According to r2SCAN, V2MoAl (P42/mmc, tetragonal) has a unit cell volume (8 atoms) of 113.8 Å³.
At the r2SCAN level, Ba3V4O13 (C2/c) shows a cell volume (80 atoms) of 1350 Å³.
At the N12 level, ScTiP2 (R-3m) shows a volume of the conventional unit cell (hexagonal axes, 12 atoms) of 188.0 Å³ and a volume per atom of 15.67 Å³.
At the WC level, Cd3SeTe2 (Imm2, orthorhombic) shows a cell volume of 387.4 Å³, a number of formula units Z of 2 and a volume per atom of 32.29 Å³.